At the BEEF-vdW level, SrSb₄O₆Br₂ (I4/mmm) shows a cell volume (Z = 2) of 516.8 Å³ and a volume per atom of 19.88 Å³.

According to r2SCAN, AlLiSi₃O₈ (C2) has a unit-cell volume (Z = 2) of 349.7 Å³.

At the WC level, Ni₂ZrSi₂ (I4/mmm) shows a conventional cell volume (10 atoms) of 135.1 Å³.

According to PBEsol, AlIn₃ScN₅ (R3m) has a unit cell volume (hexagonal axes) of 426.4 Å³ and a number of formula units Z of 3.

According to r2SCAN, Rh₄HfScSi₂ (Amm2) has a volume of the conventional unit cell of 240.2 Å³ and a number of formula units Z of 2.

At the r2SCAN level, AgCs₃ (P6₃/mcm) shows a cell volume (Z = 2) of 698.9 Å³ and a volume per atom of 87.36 Å³.

At the r2SCAN+rVV10 level, Y₃Sb₂Te (Immm) shows a volume of the unit cell of 352.2 Å³ and a number of atoms in the cell of 12.

According to PET-OMat-S (machine-learned potential), YRuAu (Imma) has a volume of the conventional unit cell of 232.0 Å³ and a number of formula units Z of 4.

According to PBEsol, CsGeI₃ (cesium germanium triiodide) (P4/mbm) (remark: doubtful: differences from other cells or methods may come from unequal k-meshes, smearings or other settings) has a volume of the conventional unit cell (Z = 2) of 401.7 Å³.

According to PBEsol, HgMg₃Te₄ (R3m) has a cell volume V (hexagonal axes) of 807.6 Å³, a number of formula units Z of 3 and a volume per atom of 33.65 Å³.

According to BLYP, Co₂ScCSi (Fmm2) has a unit-cell volume of 234.1 Å³, a number of atoms in the cell of 20 and a volume per atom of 11.70 Å³.

At the EAM (force field) level, AgAu₈ (I4/mmm) shows a cell volume V (18 atoms) of 304.4 Å³.

At the r2SCAN+U level, V₃K₂Cs₂F₁₀ (C2/m) shows a unit-cell volume (Z = 2) of 586.8 Å³ and a volume per atom of 17.26 Å³.

At the HSE12 level, NbCoNiSi2 (I-4m2) (remark: doubtful) shows a cell volume V of 128.6 Å³, a number of atoms in the cell of 10 and a volume per atom of 12.86 Å³.

According to rSCAN, GaAuS₂ (I4̄2d) has a cell volume V of 342.2 Å³ and a number of formula units Z of 4.

At the PET-OMat-S (machine-learned potential) level, Pd₂Au₅Ni (C222) shows a unit cell volume of 262.4 Å³ and a number of formula units Z of 2.

At the PBEsol level, PtTe (P4₂/mmc) shows a conventional cell volume of 104.7 Å³ and a number of formula units Z of 2.

At the vdW-DF3-opt2 level, BiTe₂ (P3̄m1) shows a volume of the unit cell of 406.7 Å³ and a number of atoms in the cell of 12.

At the PBE+D3(BJ) level, MgTe (Fm-3m) shows a conventional cell volume of 202.6 Å³, a number of formula units Z of 4 and a volume per atom of 25.33 Å³.

According to HSE06, Ag4Sn2Se3STe2 (P1) has a volume of the conventional unit cell of 352.6 Å³ and a number of atoms in the cell of 12.

According to revPBE, orthorhombic silicon diselenide (Ibam) (remark: it relaxed far from the starting structure) has a volume of the conventional unit cell of 690.1 Å³ and a number of formula units Z of 4.

According to rev-vdW-DF2, Ag₂Ba₃P₄ (C2/m) has a unit cell volume (18 atoms) of 462.5 Å³ and a volume per atom of 25.69 Å³.

At the PET-OMAD-S (machine-learned potential) level, LiIrS2 (P63/mmc) shows a cell volume (8 atoms) of 130.9 Å³.

At the HSE06 level, Pt₄TaCa₂Si₃ (P4̄m2) shows a volume of the conventional unit cell of 178.6 Å³ and a number of formula units Z of 1.

At the r2SCAN+rVV10 level, Al₂Ru (I4/mmm) shows a unit cell volume (Z = 2) of 81.97 Å³.

At the PBEsol level, Li₃PS₃ (R3m) shows a cell volume V (hexagonal axes, 21 atoms) of 373.6 Å³.

According to MACE-MPA-0 (machine-learned potential), InV₃O₆ (R3) (remark: doubtful) has a volume of the conventional unit cell (hexagonal axes) of 737.3 Å³ and a number of formula units Z of 3.

At the r2SCAN level, InYSc₄N₆ (Pm) shows a volume of the conventional unit cell of 145.7 Å³ and a number of atoms in the cell of 12.

According to r2SCAN, Sn₆Ru₅Fe (C2/m) has a unit-cell volume of 468.0 Å³ and a number of atoms in the cell of 24.

At the PBE level, NiRu (R3̄m) shows a volume of the unit cell (hexagonal axes, 6 atoms) of 74.97 Å³.

According to r2SCAN+U, NbMnCd₂O₆ (C2/m) has a volume of the unit cell (20 atoms) of 234.2 Å³.

At the LDA level, RuHfSr₂O₆ (I4/m) shows a unit cell volume (Z = 2) of 247.1 Å³.